Computed values

Rb2Cu2USe4 (space group #12) was studied in r2SCAN+rVV10, where its U spin moment magnitude (with SOC) equals 1.90 μ_B.
CrNiPt2 (space group P4/mmm) was studied in r2SCAN meta-GGA, where its Cr spin moment magnitude (with SOC) equals 2.96 μ_B, its Ni spin moment magnitude (with SOC) equals 0.72 μ_B and its net spin magnetisation including spin-orbit coupling equals 3.87 μB per formula unit.
Within r2SCAN+U+rVV10, RbMgVI6 (space group C2) is found to have a V spin moment magnitude (with SOC) of 2.02 μ_B and a net spin magnetisation including spin-orbit coupling of 2.01 μB per formula unit.
Within r2SCAN+U, BaSrBiFeO6 (space group #216) is found to have a Fe spin moment magnitude (with SOC) of 3.92 μ_B.
Within r2SCAN meta-GGA, LiCePu2S4 (space group #10) is found to have a Ce spin moment magnitude (with SOC) of 0.95 μ_B and a Pu spin moment magnitude (with SOC) of 4.77 μ_B.
Cr2RhTe4 (space group #43) was studied in r2SCAN meta-GGA, where its Cr spin moment magnitude (with SOC) equals 3.40 μ_B, its Rh spin moment magnitude (with SOC) equals 0.26 μ_B and its net spin magnetisation including spin-orbit coupling equals 7.03 μB per formula unit.
Within r2SCAN meta-GGA, AgIrVO6 (space group #163) is found to have an Ir spin moment magnitude (with SOC) of 0.66 μ_B and an O spin moment magnitude (with SOC) of 0.10 μ_B.
Within r2SCAN+rVV10, Li2PuI6 (space group #162) is found to have a Pu spin moment magnitude (with SOC) of 4.12 μ_B.
Within r2SCAN meta-GGA, Rb2Ni2NpS4 (space group C2/m) is found to have a Ni spin moment magnitude (with SOC) of 1.02 μ_B, a Np spin moment magnitude (with SOC) of 3.11 μ_B and a net spin magnetisation including spin-orbit coupling of 0.88 μB per formula unit.
Within r2SCAN+U+rVV10, RbTl3Mn2Cl9 (space group #164) is found to have a Mn spin moment magnitude (with SOC) of 4.13 μ_B and a net spin magnetisation including spin-orbit coupling of 9.00 μB per formula unit.
NpI2Br2 (space group #10) was studied in r2SCAN+rVV10, where its Np spin moment magnitude (with SOC) equals 2.97 μ_B.
Mg5VI12 (space group #12) was studied in r2SCAN+U+rVV10, where its V spin moment magnitude (with SOC) equals 2.69 μ_B.
Y3NpS4 (space group #166) was studied in r2SCAN meta-GGA, where its Np spin moment magnitude (with SOC) equals 3.52 μ_B and its net spin magnetisation including spin-orbit coupling equals 3.99 μB per formula unit.
AcMoO3 (space group #74) was studied in r2SCAN+U, where its Mo spin moment magnitude (with SOC) equals 1.66 μ_B.
Within r2SCAN+rVV10, USnTe4 (space group #36) is found to have a U spin moment magnitude (with SOC) of 2.00 μ_B and a net spin magnetisation including spin-orbit coupling of 1.91 μB per formula unit.
Tl2WF7 (space group #9) was studied in r2SCAN+U, where its W spin moment magnitude (with SOC) equals 0.46 μ_B and its net spin magnetisation including spin-orbit coupling equals 0.97 μB per formula unit.
CeAu4Cd2 (space group #139) was studied in r2SCAN meta-GGA, where its Ce spin moment magnitude (with SOC) equals 0.97 μ_B.
FrFeMo2O8 (space group #147) was studied in r2SCAN+U, where its Fe spin moment magnitude (with SOC) equals 4.04 μ_B.
NbWFe4 (space group P-3m1) was studied in r2SCAN meta-GGA, where its Nb spin moment magnitude (with SOC) equals 0.27 μ_B and its net spin magnetisation including spin-orbit coupling equals 9.68 μB per formula unit.
Ba2CrTaO6 (space group #225) was studied in r2SCAN+U, where its Cr spin moment magnitude (with SOC) equals 2.44 μ_B.
Ba4TiRe2O12 (space group #166) was studied in r2SCAN+U, where its Ti spin moment magnitude (with SOC) equals 0.20 μ_B, its Re spin moment magnitude (with SOC) equals 0.32 μ_B and its net spin magnetisation including spin-orbit coupling equals 1.85 μB per formula unit.
Rb3NpBr6 (space group #14) was studied in r2SCAN+U, where its Np spin moment magnitude (with SOC) equals 3.65 μ_B and its net spin magnetisation including spin-orbit coupling equals 3.88 μB per formula unit.
Rb2Sc2NpS6 (space group #12) was studied in r2SCAN+rVV10, where its Np spin moment magnitude (with SOC) equals 2.76 μ_B.
Within r2SCAN meta-GGA, Hf8FeZn2 (space group #12) is found to have a Fe spin moment magnitude (with SOC) of 1.62 μ_B and a net spin magnetisation including spin-orbit coupling of 0.67 μB per formula unit.